Simulation summary

Calculations on C17H12F12N12 in I-4 with r2SCAN+rVV10 yield a formation energy of -0.47 eV/atom.
Calculations on Ca8Pd2Au3 in Cmmm with r²SCAN yield a formation energy of -0.61 eV/atom.
With r²SCAN, we obtain for pyrochlore TlNbO3 a formation energy of -2.32 eV/atom.
When CuAl2O4 (Fd-3m) is measured, the formation enthalpy is -1823 kJ/mol (298 K). Calculations on CuAl2O4 in Fd-3m with BEEF-vdW yield a formation energy of -2.26 eV/atom.